Calculated properties

According to a search for surface states (r2SCAN+rVV10), Cu2CdGeTe3Se (#8) (remark: a narrow gap among heavy atoms, without spin-orbit coupling) has a calculated intrusion of empty surface bands into the bulk gap of 0.00 eV, a calculated in-gap extent of occupied surface states above the bulk VBM of 0.00 eV and a calculated energy range of the band gap covered by surface states of 0.00 eV.